Computed values

HSE06 + SOC gives Bi2Te2S [P21/m] a undoped conductivity over relaxation time (300 K) of 0.14 ×10¹⁸ per Ω m s, a undoped conductivity over relaxation time (600 K) of 2.0 ×10¹⁸ per Ω m s and a undoped conductivity over relaxation time (900 K) of 6.5 ×10¹⁸ per Ω m s. HSE predicts that a cerium-on-zirconium substitution in monoclinic zirconia [P21/c] (remark: further charges may be stable) has a transition level above valence band (0/-1) of 3.53 eV and a transition level below conduction band (0/-1) of 1.73 eV.